Computed values

Ta2PtTe6 (C2/m) by r2SCAN+rVV10 → states at the Fermi level 0.23 per eV per atom
Fe2AlB2 (P4/mbm) by r2SCAN → interband ε2 (0.5 eV) 21, interband ε2 (0.75 eV) 20, interband ε2 (1 eV) 21, interband ε2 (1.25 eV) 17, interband ε2 (1.5 eV) 21, interband ε2 (2 eV) 19
Ti4MnCu3 (P4/mmm) by HSE06 (remark: doubtful: it includes the strain energy of another functional's geometry) → formation energy 0.0 eV per atom
CaCo4Sb12 (Im-3) by r2SCAN → plasma frequency 2.19 eV, rms Fermi velocity 3.20 ×10⁵ m/s, resistivity times mean free path 37.3 ×10⁻¹⁶ Ω m², spin polarisation of current 85 %
LiCu2Sn (P6_3/mmc) by r2SCAN → density 7.00 g/cm³, energy above competing phases 15 meV/atom, cohesive energy 3.34 eV/atom, states at Fermi level 0.21 per eV per atom
La4PSe3 (I4/mmm), +2.25% equibiaxial strain in (001) by r2SCAN → lattice constant a 6.231 Å, lattice constant c 12.13 Å, density 5.809 g/cm³, mean distance to the nearest neighbour 3.001 Å, shortest distance from Se to its first shell of neighbours 3.032 Å, longest distance from Se to its first shell of neighbours 3.144 Å
Ag2BiZn2GaTe2O12 (I4_1/acd), temperature: 300 by r2SCAN → lattice thermal conductivity along c at 300 K by the Boltzmann equation in r2SCAN 1.16 W/(m K)
HfPdSn(100) (F-43m) on top of AgScO2(01-12) (R-3m) by r2SCAN+rVV10 → work of separation 1.84 J/m², shortest distance across 1.93 Å, interface dipole 0.810 eV
Ni2InSbO6 (R3) by PBEsol+DMFT at 600 K → magnetic ions' share of the states at the poorer edge of the gap by DMFT, taken as 0 if there is no gap or a wide band sets it 0.00 %
CaBi2Se4 (R-3m), (0001) surface by r2SCAN → surface ionization energy 6.3 eV
Mn2SnS6 (C2/m) by r2SCAN+rVV10 → Neel temperature 128 K, mean field temperature 286 K, magnon bandwidth 76 meV, fastest magnon speed 4.9 km/s
W7Cr (Im-3m), double counting: fixed, bands: r2scan, kelvin: 600 by r2SCAN+DMFT at 600 K with a fixed double counting → magnetic ions' share of the states at the poorer edge of the gap by DMFT, taken as 0 if there is no gap or a wide band sets it 0.00 %